| formula | space group | case | theory | remark | result | experimental value |
|---|---|---|---|---|---|---|
| monoclinic Ba₂GaGeN | P2₁/m, no. 11 | point defect V_Ga | r²SCAN+rVV10 with HSE06 band edges | further charges may be stable | unpaired electron count at charge +3 0.00; unpaired electron count at charge +2 1; unpaired electron count at charge +1 0.00 | - |
| orthorhombic GeSi₂ | Imma, no. 74 | external pressure of 4 GPa | DFT-r2SCAN | - | softest optical mode frequency at q = 0 (negative if unstable) 102.3 cm^-1; average lattice thermal conductivity at 300 K 57.56 W/(m·K); orientation-averaged phonon thermal conductivity at 300 K for isotopically pure material 64.90 W/(m·K) | - |
| monoclinic Mg₂P₃Sr₂ | C2/m, no. 12 | valence-band holes | r²SCAN with spin–orbit coupling | The undoped crystal's own electrons and holes change the coefficient by 10 μV/K or more up to 10¹⁹ per cm³ at 900 K, and the second set's often at heavier doping and lower temperature too. Those values hang on the gap, and on giving electrons and holes the same relaxation time. r2SCAN usually makes a gap too narrow. HSE06 gives these bands a gap of 1.10 eV | thermoelectric power at 300 K and a carrier density of 1e+18 cm⁻³ 510 μV/K; thermoelectric power at 300 K and a carrier density of 1e+19 cm⁻³ 314 μV/K; thermoelectric power at 300 K and a carrier density of 1e+20 cm⁻³ 139 μV/K; thermoelectric power at 300 K and a carrier density of 1e+21 cm⁻³ 14 μV/K | - |
| FeNiPdPt | I-4m2 | - | DFT-r2SCAN | - | N_3d(EF) of Fe in states/(eV·Fe atom) 0.50; N_3d(EF) of Ni in states/(eV·Ni atom) 1.95; N_4d(EF) of Pd in states/(eV·Pd atom) 0.42; N_5d(EF) of Pt in states/(eV·Pt atom) 0.43 | - |
| beta-uranium disilicide | - | ε_biax = +3% in the (101̄0) plane, all other strains zero | DFT-r2SCAN | doubtful: the cell isn't fully relaxed | magnetic moment 0.76 Bohr magnetons per atom | - |
| trigonal Mo₂S₇SeW₂ | P3m1, no. 156 | -1.5% biaxial strain parallel to (0001) | GFN1-xTB (tight binding) | doubtful: it relaxed to a cell whose proportions differ from the given one's by over 8% | softest optical mode frequency at q = 0 (negative if unstable) 14.99 cm^-1 | - |
| orthorhombic AuCo₄Cu₅Hf₆ | Amm2, no. 38 | external pressure of 16 GPa | DFT-r2SCAN | - | theoretical bandgap 0.00 eV | - |
| tetragonal Ca₂MnO₄ (dicalcium manganate) | I4/mmm, no. 139 | - | DFT-r2SCAN | - | ρ 4.12 g/cm3; signed distance to the hull of all other phases (positive above) 6 meV per atom; cohesive energy Ec 5.49 eV atom⁻¹ | density 4.067 g/cm³ (K2NiF4 type, powder, 298 K, from measured lattice constants, X-ray density) |
| orthorhombic Ag₆Cd₅Sr₃ | Immm, no. 71 | - | DFT-r2SCAN | - | formation enthalpy -0.27 eV atom⁻¹ | - |
| KHf2S4 | P2/m | - | r²SCAN+rVV10 | - | volume 24.6 Å³ per atom | - |
| monoclinic Ba₃P₆Si₄(0 1 0) | P2₁/m, no. 11 | - | DFT-r2SCAN | - | surface energy per unit area 0.78 J m⁻² | - |
| monoclinic InMn₅Pd₆ | P2/m, no. 10 | - | DFT-r2SCAN | - | theoretical bandgap 0.00 eV | - |